{"formula": "NaCl-type SmS", "case": "4f electrons treated as valence", "xc": "PBE", "elastic constant C44 [GPa]": 29.8, "elastic constant C66 [GPa]": 29.8, "expt.": "C44 = 25 GPa (cubic)"}
{"formula": "CrB-type NiB", "xc": "r2SCAN", "bulk modulus [GPa]": 278}
{"formula": "HoNbO4", "sg": "C2/c, monoclinic", "case": "T/K = 300", "xc": "r2SCAN", "lattice thermal conductivity (a) [W/(m K)]": 5.5, "lattice thermal conductivity (b) [W/(m K)]": 4.2, "lattice thermal conductivity (c) [W/(m K)]": 5.5}
{"formula": "TaMnRuSn", "sg": "F-43m", "case": "at 300 K", "xc": "r2SCAN", "frequency below which heat is carried (50%) [cm-1]": 94, "frequency below which heat is carried (90%) [cm-1]": 190}
{"formula": "La4CuIn3", "sg": "Pmm2, orthorhombic", "case": "-0.5% [010] uniaxial strain", "xc": "PET-OMat-S (machine-learned potential)", "lowest optical phonon at the zone centre (negative if imaginary) [cm⁻¹]": 20.77}
{"formula": "V2Pt9Au", "sg": "P4/mmm", "xc": "r2SCAN", "states at Fermi level with spin-orbit coupling [per eV per atom]": 0.87}
{"formula": "sphene (CaTiSiO5)", "sg": "C2/c, monoclinic", "case": "free carriers (electrons)", "xc": "HSE06 with spin–orbit coupling", "highest power factor over relaxation time (300 K) [×10¹⁰ W/(m K² s)]": 22, "highest power factor over relaxation time (600 K) [×10¹⁰ W/(m K² s)]": 51, "highest power factor over relaxation time (900 K) [×10¹⁰ W/(m K² s)]": 65}
{"formula": "CrTa3(PO4)6", "sg": "R3", "xc": "r²SCAN+U and HSE06", "remark": "signs depend on the cell's orientation", "piezoelectric strain coefficient (d11) [pC/N]": 0.2, "piezoelectric strain coefficient (d14) [pC/N]": 0.9, "piezoelectric strain coefficient (d15) [pC/N]": 1.4, "piezoelectric strain coefficient (d22) [pC/N]": 0.5, "piezoelectric strain coefficient (d31) [pC/N]": 0.6, "piezoelectric strain coefficient (d33) [pC/N]": -1.2}
{"formula": "Cs2Cu3IrF12", "sg": "R-3m, rhombohedral", "xc": "r²SCAN+U", "mean Bader charge (Cs) [e]": 0.95, "mean Bader charge (Cu) [e]": 1.45, "mean Bader charge (Ir) [e]": 2.15, "mean Bader charge (F) [e]": -0.70}
{"formula": "CuCo2(AsO4)2", "sg": "P-1, triclinic", "xc": "r²SCAN+U", "elastic constant (C11) [GPa]": 170, "elastic constant (C12) [GPa]": 77.0, "elastic constant (C13) [GPa]": 65.5, "elastic constant (C22) [GPa]": 125, "elastic constant (C23) [GPa]": 55.3, "elastic constant (C33) [GPa]": 137}
{"formula": "β-Li3N", "xc": "PBEsol", "electron effective mass [electron masses]": 0.33}
{"formula": "HP-Bi2O3", "sg": "P31c, trigonal", "xc": "r2SCAN", "electron density of states mass [m_e]": 0.34, "effective density of conduction states at 300 K [per cm³]": 4.9e+18, "distance to the next conduction band [eV]": 0.32, "hole mass [m_e]": 1.9, "hole density of states mass [m_e]": 2.7, "effective density of valence states at 300 K [per cm³]": 1.1e+20}